{"compound": "H–Si–O–Si–Cl dimer structure under +1% strain", "method": "PBE", "ΔE(strain + steric) [eV per dimer]": 0.09, "ionisation energy I [eV]": 5.34}
{"compound": "MoTaN", "space_group": "P4/nmm", "method": "PBEsol", "resistivity of a square wire of width 8 nm at 300 K [micro-ohm cm]": 22.7}
{"compound": "Ga₂Li₃", "space_group": "R-3m", "method": "r2SCAN", "electrical resistivity at 300 K [micro-ohm cm]": 12.3}
{"compound": "AuCsO₂", "space_group": "Cmcm", "method": "a learned potential, harmonic, on a structure that the potential relaxed and DFT didn't", "lowest zone-center optical phonon frequency (MLIP, imaginary shown as negative) [cm-1]": 53, "maximum phonon frequency at Γ from a machine-learned interatomic potential (no NAC) [cm-1]": 613, "lowest cell-doubling zone-boundary phonon frequency (MLIP, imaginary modes shown as negative) [cm-1]": 22, "most negative phonon frequency (MLIP, 0 if no imaginary modes) [cm-1]": 0, "phonon ω_max (MLIP) [cm-1]": 674, "mean phonon frequency ⟨ω⟩ (MLIP) [cm-1]": 273}
{"compound": "rock-salt TiC", "space_group": "Fm-3m", "system": "+1.2% biaxial strain parallel to (001)", "method": "PBEsol", "product of resistivity and electron mean free path in the ab plane [10⁻¹⁶ Ω m²]": 23.86, "out-of-plane (c-axis) ρλ product [10⁻¹⁶ Ω m²]": 25.34, "total energy per atom referenced to zero strain [meV/atom]": 5.260, "average in-plane stress (σxx + σyy)/2 (tensile > 0) [GPa]": 6.940}
{"compound": "wurtzite-derived MgGeN₂", "method": "BLYP+D3", "cell volume per atom [Å^3/atom]": 12.4}
{"compound": "CsHBr2", "space_group": "Immm", "method": "r2SCAN+rVV10", "volumetric mass density [g/cm3]": 3.28, "energy above the convex hull of competing phases [meV/atom]": 26, "cohesive energy (E_coh) [eV atom⁻¹]": 2.69}
{"compound": "Tl₂NaO₂F₃", "space_group": "R-3m", "method": "r2SCAN+rVV10", "magnetic moment per atom [μB/atom]": 0.00}
{"compound": "α-Zr₂N₂S", "system": "-1% biaxial strain parallel to (0001)", "method": "PBEsol", "lattice strain Δd/d0 of the (0001) planes [%]": 0.797}
{"compound": "Tl2NiCoCl6", "space_group": "P21/c", "method": "r2SCAN+U+rVV10", "largest atom-resolved magnetic moment [μB]": 2.63, "volume magnetization μ0M [T]": 0.00, "energy change from FM to the most stable non-FM ordering [meV per magnetic atom]": -108}
{"compound": "VLi₂P₂O₈", "space_group": "Cc", "method": "PBE+U", "enthalpy of formation [eV atom⁻¹]": -2.69}
{"compound": "AlB₂N₂P", "space_group": "I-4m2", "method": "LDA", "direction-averaged hole mass mh (harmonic mean) [mₑ]": 0.393}
{"compound": "TiLi₂Ge₂B₂O₁₀", "space_group": "C2", "method": "r2SCAN", "magnetic moment per atom [μB/atom]": 0.00}
{"compound": "Cu₂LiNa₃S₃", "space_group": "P4/nmm", "method": "HSE06", "calculated minimum vertical gap between the valence and conduction bands [eV]": 1.89}
{"compound": "PdRb₂Sb₂", "space_group": "Cmcm", "system": "non-spin-polarized", "method": "r2SCAN+rVV10", "volumetric mass density [g/cm3]": 4.73, "cohesive energy (E_coh) [eV atom⁻¹]": 2.78, "density of states at the Fermi level [per eV per atom]": 0.418}
{"compound": "MnCo₂Se₄", "space_group": "Fd-3m", "method": "r2SCAN", "largest atom-resolved magnetic moment [μB]": 4.03, "volume magnetization μ0M [T]": 0.00, "energy change from FM to the most stable non-FM ordering [meV per magnetic atom]": -55}